Simulation summary

Cs3Mo4O4(PO4)3 in P1 by r2SCAN+U -> phonon contribution to the entropy (T = 50 K) 94 J/(mol K), phonon contribution to the entropy (T = 100 K) 213 J/(mol K), phonon contribution to the entropy (T = 200 K) 413 J/(mol K), phonon contribution to the entropy (T = 298 K) 577 J/(mol K), phonon contribution to the entropy (T = 600 K) 946 J/(mol K), phonon contribution to the entropy (T = 1000 K) 1253 J/(mol K)
Sc3AsSe2 in Immm by DFT (r2SCAN) -> phonon contribution to the entropy (T = 50 K) 14.4 J/(mol K), phonon contribution to the entropy (T = 100 K) 58.8 J/(mol K), phonon contribution to the entropy (T = 200 K) 138.6 J/(mol K), phonon contribution to the entropy (T = 298 K) 193.2 J/(mol K), phonon contribution to the entropy (T = 600 K) 294.0 J/(mol K), phonon contribution to the entropy (T = 1000 K) 370.2 J/(mol K)
ordered Sn0.75Ge0.25Te in R3m by r2SCAN+rVV10 -> phonon contribution to the entropy (T = 50 K) 20.0 J/(mol K), phonon contribution to the entropy (T = 100 K) 46.4 J/(mol K), phonon contribution to the entropy (T = 200 K) 78.4 J/(mol K), phonon contribution to the entropy (T = 298 K) 98.0 J/(mol K), phonon contribution to the entropy (T = 600 K) 132.4 J/(mol K), phonon contribution to the entropy (T = 1000 K) 158.0 J/(mol K)
BaDyCuTe3 in Cmcm by r2SCAN+rVV10 -> phonon contribution to the entropy (T = 50 K) 51.6 J/(mol K), phonon contribution to the entropy (T = 100 K) 124.8 J/(mol K), phonon contribution to the entropy (T = 200 K) 219.0 J/(mol K), phonon contribution to the entropy (T = 298 K) 276.6 J/(mol K), phonon contribution to the entropy (T = 600 K) 380.4 J/(mol K), phonon contribution to the entropy (T = 1000 K) 456.6 J/(mol K)
Mg2SeBr2 in R-3m by r2SCAN+rVV10 -> phonon contribution to the entropy (T = 50 K) 19.5 J/(mol K), phonon contribution to the entropy (T = 100 K) 62.0 J/(mol K), phonon contribution to the entropy (T = 200 K) 130.0 J/(mol K), phonon contribution to the entropy (T = 298 K) 176.0 J/(mol K), phonon contribution to the entropy (T = 600 K) 260.5 J/(mol K), phonon contribution to the entropy (T = 1000 K) 323.5 J/(mol K)
Rb2SiAs2 in Ibam by r2SCAN+rVV10 -> phonon contribution to the entropy (T = 50 K) 38.5 J/(mol K), phonon contribution to the entropy (T = 100 K) 89.5 J/(mol K), phonon contribution to the entropy (T = 200 K) 158.5 J/(mol K), phonon contribution to the entropy (T = 298 K) 203.5 J/(mol K), phonon contribution to the entropy (T = 600 K) 287.5 J/(mol K), phonon contribution to the entropy (T = 1000 K) 350.5 J/(mol K)
δ′-dititanium nitride (Ti2N) by DFT (r2SCAN) -> phonon contribution to the entropy (T = 50 K) 1.8 J/(mol K), phonon contribution to the entropy (T = 100 K) 10.5 J/(mol K), phonon contribution to the entropy (T = 200 K) 33.3 J/(mol K), phonon contribution to the entropy (T = 298 K) 53.7 J/(mol K), phonon contribution to the entropy (T = 600 K) 98.4 J/(mol K), phonon contribution to the entropy (T = 1000 K) 135.0 J/(mol K)
InHf2(PO4)3 in R-3c by DFT (r2SCAN) -> phonon contribution to the entropy (T = 50 K) 50 J/(mol K), phonon contribution to the entropy (T = 100 K) 126 J/(mol K), phonon contribution to the entropy (T = 200 K) 259 J/(mol K), phonon contribution to the entropy (T = 298 K) 369 J/(mol K), phonon contribution to the entropy (T = 600 K) 614 J/(mol K), phonon contribution to the entropy (T = 1000 K) 823 J/(mol K)
Ba3Pt2ZrO9 in P6_3/mmc by DFT (r2SCAN) -> phonon contribution to the entropy (T = 50 K) 38 J/(mol K), phonon contribution to the entropy (T = 100 K) 114 J/(mol K), phonon contribution to the entropy (T = 200 K) 255 J/(mol K), phonon contribution to the entropy (T = 298 K) 366 J/(mol K), phonon contribution to the entropy (T = 600 K) 597 J/(mol K), phonon contribution to the entropy (T = 1000 K) 782 J/(mol K)
La4Cu4O4SeS3 in P4mm by DFT (r2SCAN) -> phonon contribution to the entropy (T = 50 K) 64 J/(mol K), phonon contribution to the entropy (T = 100 K) 184 J/(mol K), phonon contribution to the entropy (T = 200 K) 379 J/(mol K), phonon contribution to the entropy (T = 298 K) 517 J/(mol K), phonon contribution to the entropy (T = 600 K) 781 J/(mol K), phonon contribution to the entropy (T = 1000 K) 981 J/(mol K)
CdSiSb2 in I-42d by r2SCAN+rVV10 -> phonon contribution to the entropy (T = 50 K) 28.4 J/(mol K), phonon contribution to the entropy (T = 100 K) 64.8 J/(mol K), phonon contribution to the entropy (T = 200 K) 118.4 J/(mol K), phonon contribution to the entropy (T = 298 K) 154.4 J/(mol K), phonon contribution to the entropy (T = 600 K) 221.6 J/(mol K), phonon contribution to the entropy (T = 1000 K) 272.0 J/(mol K)
AgCuHgSiSe4 in I-4 by DFT (r2SCAN) -> phonon contribution to the entropy (T = 50 K) 67.2 J/(mol K), phonon contribution to the entropy (T = 100 K) 144.8 J/(mol K), phonon contribution to the entropy (T = 200 K) 255.2 J/(mol K), phonon contribution to the entropy (T = 298 K) 328.0 J/(mol K), phonon contribution to the entropy (T = 600 K) 462.4 J/(mol K), phonon contribution to the entropy (T = 1000 K) 564.0 J/(mol K)